DFT results

r2SCAN+U predicts that a random substitutional alloy of Ni2.167Mn0.833V2O8 [Cmce] has a mixing energy per atom (ΔE_mix) of 3.8 meV per atom, a solid-solution interaction parameter W of 0.082 eV per shared site, a crystal density of 4.68 g/cm^3 and a relative excess volume V^E/V_Vegard of -0.2 %.
r²SCAN gives a random alloy of CuAl0.367Sc0.633O2 [R-3m] a mixing energy per atom (ΔE_mix) of 38.0 meV per atom, a solid-solution interaction parameter W of 0.654 eV per shared site, a crystal density of 4.77 g/cm^3 and a relative excess volume V^E/V_Vegard of 0.1 %.
r²SCAN predicts that a random substitutional alloy of V0.5Fe0.5 [Im-3m] has a mixing energy per atom (ΔE_mix) of -43.7 meV per atom, a solid-solution interaction parameter W of -0.175 eV per shared site, a total spin moment per atom of 0.66 Bohr magnetons per atom, a crystal density of 7.20 g/cm^3 and a relative excess volume V^E/V_Vegard of -1.5 %.
r²SCAN predicts that a random substitutional alloy of Al3CoC3 [R-3m] has a mixing energy per atom (ΔE_mix) of 161.1 meV per atom, a solid-solution interaction parameter W of 1.503 eV per shared site, a total spin moment per atom of 0.13 Bohr magnetons per atom, a crystal density of 3.75 g/cm^3 and a relative excess volume V^E/V_Vegard of 2.7 %.
r²SCAN gives a random substitutional alloy of WMoB (W content 75%) [I4_1/amd] a mixing energy per atom (ΔE_mix) of -5.0 meV per atom, a solid-solution interaction parameter W of -0.054 eV per shared site, a crystal density of 13.89 g/cm^3 and a relative excess volume V^E/V_Vegard of 0.0 %.
r²SCAN predicts that a random substitutional alloy of NiSiGe (Ge content 25%) [Pnma] has a mixing energy per atom (ΔE_mix) of 8.8 meV per atom, a solid-solution interaction parameter W of 0.093 eV per shared site, a crystal density of 6.63 g/cm^3 and a relative excess volume V^E/V_Vegard of 0.2 %.
r2SCAN+rVV10 predicts that a random substitutional alloy of HgSTe (Te content 88.1%) [P3_221] has a mixing energy per atom (ΔE_mix) of 10.8 meV per atom, a solid-solution interaction parameter W of 0.205 eV per shared site, a crystal density of 8.73 g/cm^3 and a relative excess volume V^E/V_Vegard of 0.7 %.
r²SCAN gives a random substitutional alloy of MgTaBiO6 [P4_2/mnm] a mixing energy per atom (ΔE_mix) of 16.7 meV per atom, a solid-solution interaction parameter W of 0.300 eV per shared site, a crystal density of 7.80 g/cm^3 and a relative excess volume V^E/V_Vegard of 0.2 %.
r²SCAN gives a random substitutional alloy of Cu2MgSiSe2.5S1.5 [Pmn2_1] a mixing energy per atom (ΔE_mix) of 7.6 meV per atom, a solid-solution interaction parameter W of 0.065 eV per shared site, a crystal density of 4.27 g/cm^3 and a relative excess volume V^E/V_Vegard of -0.1 %.
r²SCAN predicts that a random alloy of GdAl0.625Sc0.375O3 [Pnma] has a mixing energy per atom (ΔE_mix) of 26.8 meV per atom, a solid-solution interaction parameter W of 0.571 eV per shared site, a total spin moment per atom of 0.00 Bohr magnetons per atom, a crystal density of 7.08 g/cm^3 and a relative excess volume V^E/V_Vegard of 0.7 %.
r2SCAN+U gives a random substitutional alloy of Zn0.75Fe0.25Cr2O4 [Fd-3m] a mixing energy per atom (ΔE_mix) of 1.4 meV per atom, a solid-solution interaction parameter W of 0.051 eV per shared site, a crystal density of 5.28 g/cm^3 and a relative excess volume V^E/V_Vegard of 0.0 %.
r2SCAN+rVV10 gives a random substitutional alloy of Hf0.114Zr0.886S2 [P-3m1] a mixing energy per atom (ΔE_mix) of 0.2 meV per atom, a solid-solution interaction parameter W of 0.007 eV per shared site, a crystal density of 4.02 g/cm^3 and a relative excess volume V^E/V_Vegard of 0.0 %.